First-principles data

## Ca2InGaN2 (space group P4mm), at 6 GPa
PET-OMat-S (machine-learned potential) results
lowest q = 0 optical phonon frequency ν_opt (minus sign if imaginary): 115.2 cm-1

## HfNbSe3Te (space group P3m1)
r2SCAN+rVV10 results
lowest q = 0 optical phonon frequency ν_opt (minus sign if imaginary): 24.18 cm-1

## MgIn2Se4 (magnesium indium selenide) (space group R-3m)
r2SCAN+D3(BJ) results
lowest q = 0 optical phonon frequency ν_opt (minus sign if imaginary): 26.84 cm-1

## ordered Cd0.25Hg0.5Zn0.25S (space group Cm)
DFT-r2SCAN results
lowest q = 0 optical phonon frequency ν_opt (minus sign if imaginary): 20.70 cm-1

## ordered CdSe0.6Te0.4 (space group Imm2), +1.6% biaxial strain parallel to (010), zero out-of-plane strain
DFT-r2SCAN results
lowest q = 0 optical phonon frequency ν_opt (minus sign if imaginary): 31.46 cm-1

## MoPbSe4 (space group I41/a)
DFT-r2SCAN results
lowest q = 0 optical phonon frequency ν_opt (minus sign if imaginary): 20.82 cm-1

## ordered Mg0.75Zn0.25S (space group R-3m), cell parameters taken from Mg3ZnSe4
PET-MAD-S 1.6 (machine-learned potential) results
lowest q = 0 optical phonon frequency ν_opt (minus sign if imaginary): -67.32 cm-1

## YSF (yttrium sulfide fluoride) (space group Pnma), -3% biaxial strain parallel to (001), zero out-of-plane strain
r2SCAN+D3(BJ) results
lowest q = 0 optical phonon frequency ν_opt (minus sign if imaginary): 42.19 cm-1
relative permittivity εr (electronic contribution, averaged over directions): 4.320
orientationally averaged refractive index in the long-wavelength limit: 2.078

## NbTe (space group P-6m2)
DFT-PBEsol results
lowest q = 0 optical phonon frequency ν_opt (minus sign if imaginary): 230.8 cm-1

## CuErGe (space group P63/mmc)
PET-OMat-S (machine-learned potential) results
lowest q = 0 optical phonon frequency ν_opt (minus sign if imaginary): -72.57 cm-1

## In2Ta3Zr3 (space group I4mm)
MACE-MPA-0 (machine-learned potential) results
lowest q = 0 optical phonon frequency ν_opt (minus sign if imaginary): 74.77 cm-1

## SnB2ZrS3O3 (space group P1), cell parameters taken from PbB2ZrS3O3
DFT-PBEsol results
lowest q = 0 optical phonon frequency ν_opt (minus sign if imaginary): 62.52 cm-1
relative permittivity εr (electronic contribution, averaged over directions): 6.410
orientationally averaged refractive index in the long-wavelength limit: 2.532

## Tl2LaRbI6 (space group R3)
SevenNet-0 (machine-learned potential) results
lowest q = 0 optical phonon frequency ν_opt (minus sign if imaginary): 17.72 cm-1

## Na2AsPS4 (space group P1)
r2SCAN+D3(BJ) results
lowest q = 0 optical phonon frequency ν_opt (minus sign if imaginary): 64.32 cm-1
relative permittivity εr (electronic contribution, averaged over directions): 5.151
orientationally averaged refractive index in the long-wavelength limit: 2.269

## Zr2Hf4Mg3 (space group P-1), under 4 GPa
PET-MAD-S 1.6 (machine-learned potential) results
lowest q = 0 optical phonon frequency ν_opt (minus sign if imaginary): 75.02 cm-1

## K2BaSrI6 (space group R3), -1.5% biaxial strain in the (0001) plane
DFT-r2SCAN results
lowest q = 0 optical phonon frequency ν_opt (minus sign if imaginary): 25.82 cm-1
relative permittivity εr (electronic contribution, averaged over directions): 2.919
orientationally averaged refractive index in the long-wavelength limit: 1.708
optical birefringence (extraordinary minus ordinary): 0.005

## ZnAgPdCa (space group R3m)
DFT-PBEsol results
lowest q = 0 optical phonon frequency ν_opt (minus sign if imaginary): 75.71 cm-1
phonon-limited basal-plane resistivity at room temperature: 6.728 micro-ohm cm
ρc (phonon-limited, 300 K): 17.40 micro-ohm cm
electron-phonon mass enhancement parameter λ: 0.309
electron mean free path λ (300 K): 13.42 nm

## GdCuOSe (space group P4/nmm), +2.25% uniaxial strain along [100], other dimensions held
DFT-PBEsol results
lowest q = 0 optical phonon frequency ν_opt (minus sign if imaginary): 51.99 cm-1

## Sc5Y3N8 (space group P4mm)
DFT-PBEsol results
lowest q = 0 optical phonon frequency ν_opt (minus sign if imaginary): 61.70 cm-1

## InV2N (space group R-3m)
DFT-PBEsol results
lowest q = 0 optical phonon frequency ν_opt (minus sign if imaginary): 102.5 cm-1
phonon-limited basal-plane resistivity at room temperature: 29.36 micro-ohm cm
ρc (phonon-limited, 300 K): 29.53 micro-ohm cm
electron-phonon mass enhancement parameter λ: 0.611
electron mean free path λ (300 K): 2.984 nm

## Zr2As (space group I4/mmm), -1% uniaxial strain along [001]
DFT-PBEsol results
lowest q = 0 optical phonon frequency ν_opt (minus sign if imaginary): 97.34 cm-1

## Y2PtCu (space group Amm2)
DFT-PBEsol results
lowest q = 0 optical phonon frequency ν_opt (minus sign if imaginary): 99.89 cm-1
electron-phonon mass enhancement parameter λ: 0.266
electron mean free path λ (300 K): 8.312 nm

## alpha-IrV (space group Cmmm), +2.4% strain applied along the [010] axis
PET-OMat-S (machine-learned potential) results
lowest q = 0 optical phonon frequency ν_opt (minus sign if imaginary): 103.1 cm-1

## AlGa5N6 (space group C222)
DFT-r2SCAN results
lowest q = 0 optical phonon frequency ν_opt (minus sign if imaginary): 177.3 cm-1
direction-averaged lattice contribution to the thermal conductivity at room temperature: 113.8 W/m·K
mean phonon thermal conductivity κph at room temperature, excluding phonon-isotope scattering: 124.7 W/m·K